Computed values

Within DFT-LDA, CdBe4S2Se3 (Imm2) (-3% uniaxial strain along [010]) is found to have a strain energy of 6.454 meV per atom and a stress along the uniaxial loading direction (positive for tension) of -4.004 GPa.
antifluorite lithium oxide (-3% biaxial strain in the (110) plane) was studied in WC, where its strain energy equals 9.159 meV per atom and its half-trace of the in-plane stress tensor (compression negative) equals -6.163 GPa.
Within DFT (PBEsol), Ag2ZnSiO4 (Pc) (-0.8% biaxial strain in the (001) plane) is found to have a strain energy of 0.645 meV per atom and a half-trace of the in-plane stress tensor (compression negative) of -0.868 GPa.
Within PET-MAD-S 1.6 (machine-learned potential), bromellite (beryllium oxide) (-1% biaxial strain in the (10-10) plane) is found to have a strain energy of 2.108 meV per atom and a half-trace of the in-plane stress tensor (compression negative) of -5.100 GPa.
Within MACE-MPA-0 (machine-learned potential), NiAg5 (Cmmm) (+1.5% biaxial strain in the (001) plane) is found to have a strain energy of 1.576 meV per atom and a half-trace of the in-plane stress tensor (compression negative) of 0.932 GPa.
Sc2CI2 (P-3m1) (-0.5% biaxial strain in the (0001) plane) was studied in rev-vdW-DF2, where its strain energy equals 0.637 meV per atom and its half-trace of the in-plane stress tensor (compression negative) equals -0.788 GPa.
HP-bismuth oxide (-0.8% biaxial strain in the (0001) plane) was studied in DFT (r2SCAN), where its strain energy equals 0.770 meV per atom and its half-trace of the in-plane stress tensor (compression negative) equals -0.982 GPa.
Within SevenNet-0+D3(BJ) (machine-learned potential), Mg3Zn4S5Se2 (R3m) (+1.2% shear strain between [0001] and [11-20]) is found to have a strain energy of 0.178 meV per atom and a shear stress τ of 0.219 GPa.
Within Stillinger-Weber (force field), wurtzite zinc sulfide (P6_3mc) (+2.4% uniaxial strain along [11-20]) is found to have a strain energy of 2.129 meV per atom and a stress along the uniaxial loading direction (positive for tension) of 1.482 GPa.
Within DFT-LDA, AlNbO4 (aluminum niobate) (Pnc2) (+2.4% uniaxial strain along [100]) is found to have a strain energy of 5.388 meV per atom and a stress along the uniaxial loading direction (positive for tension) of 7.301 GPa.
chalcopyrite silver aluminum sulfide (+1.5% shear strain between [110] and [001]) was studied in PET-OMAD-S (machine-learned potential), where its strain energy equals 0.326 meV per atom and its shear stress τ equals 0.332 GPa.
Within CHGNet 0.3.0 (machine-learned potential), VGa (Cmcm) (+1.5% biaxial strain in the (001) plane, other dimensions held) is found to have a strain energy of 5.060 meV per atom and a half-trace of the in-plane stress tensor (compression negative) of 3.693 GPa.